Calculated properties

| Crystal | Space group | Case | Method | Remark | Result | lab value |
|---|---|---|---|---|---|---|
| ZrCuP | I4/mmm | - | r2SCAN | - | energy of formation -0.9 eV per atom | - |
| I41md TaP(001) on P-4m2 CdZnTe2(100) [zincblende (110)] | - | - | r2SCAN+rVV10 with HSE06 band edges | this method failed a lab check: a barrier's change between two metals on one substrate | electron barrier 0.463 eV; hole barrier 1.07 eV | - |
| ScP3O9 | Cc | - | HSE06 | - | calculated band gap 7.4 eV | - |
| CeAg2SnBr8 | P2/m | - | r2SCAN+rVV10 | - | states at the Fermi level per eV per atom of its element (Ag 4d) 0.15; states at the Fermi level per eV per atom of its element (Ce 5d) 0.11; states at the Fermi level per eV per atom of its element (Ce 4f) 4.92; states at the Fermi level per eV per atom of its element (Sn 5s) 0.77; states at the Fermi level per eV per atom of its element (Sn 5p) 0.021; states at the Fermi level per eV per atom of its element (Br 4p) 0.21 | - |
| Ba3Mn2PtO9 | R-3m | - | r2SCAN+U | - | field gradient Vzz (Mn) 0.62 ×10²¹ V/m²; field gradient's asymmetry (Mn) 0.00; quadrupole coupling size (Mn) 4.96 MHz; highest NQR line (Mn) 1.49 MHz | - |
| Y3CdN | Imma | - | the RPA on formation and cohesion (on r2SCAN's orbitals) | - | cohesive energy by the RPA 4.68 eV per atom; formation energy by the RPA -0.961 eV per atom | - |
| Ti2Mn2RhIrAl2 | P-4m2 | - | r2SCAN | - | largest spin moment within a sphere 3.49 μB | - |
| monoclinic Ga2S3 | Cc | - | a thermal average over PBEsol's bands (fitted to HSE06's) | - | electrons' conductivity mass on HSE06's bands 0.298 mₑ | - |
| NaLiSn2Br6 | R3 | - | PBEsol | - | energy of formation -1.2 eV per atom | - |
| irarsite (IrAsS) | P213 | n-type conduction | r2SCAN+SOC | - | highest power factor over relaxation time (300 K) 6.5 ×10¹⁰ W/(m K² s); highest power factor over relaxation time (600 K) 29 ×10¹⁰ W/(m K² s); highest power factor over relaxation time (900 K) 53 ×10¹⁰ W/(m K² s) | - |
| SrCaSi | P4/nmm | - | r2SCAN | - | distance to the next valence band 0.00 eV | - |
| Ba2(NO3)(OH)3 (20-21) | P-62m | half a plane of OH termination above O | r2SCAN | - | filled surface states above valence top 0.18 eV; tensile surface stress averaged over directions 0.3 N/m | - |
| CaFeSiO4·H2O | Cc | - | r2SCAN+U | - | nearest neighbours (H–O) 0.99 Å; nearest neighbours (Si–O) 1.62 Å; nearest neighbours (Fe–O) 2.00 Å; nearest neighbours (Ca–O) 2.33 Å | - |
| NiInGa | F-43m | - | r2SCAN | - | interband ε2 (3 eV) 16; interband ε2 (5 eV) 6.3 | - |
| alpha-Na3PO4 | P-421c | - | r2SCAN shifted to the HSE06 gap | - | refractive index at long wavelengths 1.51; electronic permittivity 2.29; refractive index at 589 nm 1.52; birefringence at long wavelengths 0.004; birefringence at 589 nm 0.005; Abbe number 72 | refractive index = 1.499 (at 589 nm, middle principal value) |
| dolomite-type MgSn(BO3)2 | - | Sn_Mg center | r2SCAN with HSE06 band edges | further charges may be stable | emission width at 300 K (hole capture at charge 0) 0.75 eV | - |
| RbLiMgS2 | I-4m2 | - | r2SCAN | - | electron density of states mass 0.31 m_e; effective density of conduction states at 300 K 4.4e+18 per cm³; distance to the next conduction band 0.86 eV; hole mass 1.5 m_e; hole density of states mass 3.7 m_e; effective density of valence states at 300 K 1.8e+20 per cm³ | - |
| ZnRu2O5 | C2/c | - | r2SCAN | - | largest atomic moment 0.78 μB; magnetisation 0.00 T; size of the spin polarisation at Fermi level 0.00 %; lead of parallel spins over the best other order -22 meV per magnetic atom | - |
| CsSrCl3 | P4/mbm | - | PET-OMat-S+D3(BJ) (machine-learned potential) | - | energy of formation -2.6 eV per atom | - |
| Sr3YCu8O16 | P-4 | double counting: following, bands: pbesol, kelvin: 600 | PBEsol+DMFT at 600 K, paramagnetic | - | paramagnet's gap by DMFT 0.0 eV; mass enhancement by DMFT 1.31; electronic heat capacity coefficient γ by DMFT, per formula unit 27.1 mJ/(mol K²); paramagnet's largest lasting local moment along one axis by DMFT 0.14 μB; largest instantaneous local moment along one axis by DMFT 0.83 μB | - |
| BaPa2O6 | P-3m1 | - | r2SCAN | - | mean Bader basin volume (Ba) 22.9 Å³; mean Bader basin volume (Pa) 15.3 Å³; mean Bader basin volume (O) 13.3 Å³ | - |
| TlDySiS4 | P21/m | - | r2SCAN+rVV10 | - | electrons per atom (filled shells, Tl 6s) 1.9; band centre from the valence band top (filled shells, Tl 6s) -3.68 eV; electrons per atom (filled shells, Tl 6p) 0.8; electrons per atom (filled shells, Dy 5d) 1.7; electrons per atom (filled shells, Si 3p) 2.2; electrons per atom (filled shells, S 3p) 4.7 | - |
| Sc6ZnP2 | P-62m | - | r2SCAN | - | states at the Fermi level 0.46 per eV per atom | - |
| InSiTe3 | P-31m | isolated sheet, 3 monolayers | r2SCAN+D4 | - | mean electron mass 0.28 electron masses | - |